Calculated properties

When MnTe in P6<sub>3</sub>/mmc is calculated with LDA, the unit-cell volume is 86.01 Å³, the number of formula units Z is 2 and the volume per atom is 21.50 Å³.

We ran r²SCAN on LaYTe<sub>2</sub>O<sub>2</sub> in Aea2 and found that its unit-cell volume is 534.2 Å³ and its number of atoms in the cell is 24.

When Na<sub>2</sub>Li<sub>2</sub>SnO<sub>4</sub> in C2/m is calculated with PBEsol+D3(BJ), the unit-cell volume is 209.6 Å³ and the number of formula units Z is 2.

We ran MEAM (force field) on η-TiNi<sub>3</sub> in P6<sub>3</sub>/mmc and found that its unit-cell volume (Z = 4) is 192.4 Å³.

When MgCdY<sub>6</sub>In<sub>4</sub> in P4/mmm is calculated with PBEsol, the unit-cell volume is 306.3 Å³, the number of formula units Z is 1 and the volume per atom is 25.52 Å³.

When ScAgTe2 in P-3m1 is calculated with r²SCAN, the unit-cell volume (4 atoms) is 106.1 Å³.

We ran r2SCAN+U+rVV10 on Bi2Co2O5 in Pccn and found that its unit-cell volume (Z = 4) is 544.7 Å³.

When Cd2Mg2STe2Se in Amm2 is calculated with r²SCAN, the unit-cell volume (16 atoms) is 477.6 Å³.